DFT results

Calculations on TaW [Cmmm] with r2SCAN meta-GGA yield a unit-cell volume of 201.8 Å³ and a number of atoms in the cell of 12.